Simulation summary

Calculations on defect chalcopyrite ZnGa₂S₄ with r2SCAN meta-GGA yield a powder d of 13.5 pm/V, a largest d with pump and harmonic polarised alike of 18.5 pm/V and a Miller ratio of 0.148 pm/V.

Calculations on Cu2MgSiSe2S2 (C2) with r2SCAN meta-GGA yield a powder d of 4.38 pm/V, a largest d with pump and harmonic polarised alike of 6.66 pm/V and a Miller ratio of 0.025 pm/V.

Calculations on alpha-Ca(BH₄)₂ (No. 70) with r2SCAN meta-GGA yield a powder d of 0.00 pm/V and a largest d with pump and harmonic polarised alike of 0.00 pm/V.

Calculations on orthorhombic Zn₂(PO₄)(OH) (No. 58) with r2SCAN meta-GGA yield a powder d of 0.00 pm/V and a largest d with pump and harmonic polarised alike of 0.00 pm/V.

With r2SCAN meta-GGA, we obtain for orthorhombic BiGaS₃ (No. 40) a powder d of 12.8 pm/V, a largest d with pump and harmonic polarised alike of 14.4 pm/V and a Miller ratio of 0.064 pm/V.

Calculations on orthorhombic Ba₂MgP₂ (No. 36) with r2SCAN meta-GGA yield a powder d of 13.0 pm/V, a largest d with pump and harmonic polarised alike of 27.3 pm/V and a Miller ratio of 0.046 pm/V.

With r2SCAN meta-GGA, we obtain for WTe2 (P-6m2) a powder d of 4.83 pm/V, a largest d with pump and harmonic polarised alike of 7.00 pm/V and a Miller ratio of 0.002 pm/V.

Calculations on hexagonal Y₂AgCuO₄ (No. 187) with r2SCAN meta-GGA yield a powder d of 1.27 pm/V, a largest d with pump and harmonic polarised alike of 1.84 pm/V and a Miller ratio of 0.026 pm/V.

Calculations on orthorhombic FeAsP (No. 31) with r2SCAN meta-GGA yield a powder d of 41.7 pm/V, a largest d with pump and harmonic polarised alike of 52.4 pm/V and a Miller ratio of 0.006 pm/V.

Calculations on CdBeTe2 (I-42d) with r2SCAN meta-GGA yield a powder d of 27.3 pm/V, a largest d with pump and harmonic polarised alike of 37.3 pm/V and a Miller ratio of 0.106 pm/V.

With r2SCAN meta-GGA, we obtain for orthorhombic CdBeSe₂ (No. 26) a powder d of 9.87 pm/V, a largest d with pump and harmonic polarised alike of 20.3 pm/V and a Miller ratio of 0.075 pm/V.

Calculations on monoclinic NaVO₂F₂ (No. 4) with r2SCAN meta-GGA yield a powder d of 15.8 pm/V, a largest d with pump and harmonic polarised alike of 37.1 pm/V and a Miller ratio of 1.508 pm/V.

With r2SCAN meta-GGA, we obtain for hexagonal La₃(TeO₆)(BO₃) (No. 173) a powder d of 0.32 pm/V, a largest d with pump and harmonic polarised alike of 0.37 pm/V and a Miller ratio of 0.015 pm/V.

With r2SCAN meta-GGA, we obtain for cubic CdZn₃S₄ (No. 215) a powder d of 9.47 pm/V, a largest d with pump and harmonic polarised alike of 12.9 pm/V, a refractive index of 2.338 and a Miller ratio of 0.106 pm/V.

Calculations on orthorhombic Cd₄Te₃Se (No. 25) with r2SCAN meta-GGA yield a powder d of 50.9 pm/V, a largest d with pump and harmonic polarised alike of 70.8 pm/V and a Miller ratio of 0.201 pm/V.

With r2SCAN meta-GGA, we obtain for tetragonal LaZn₂PN₄ (No. 121) a powder d of 7.72 pm/V, a largest d with pump and harmonic polarised alike of 10.5 pm/V and a Miller ratio of 0.052 pm/V.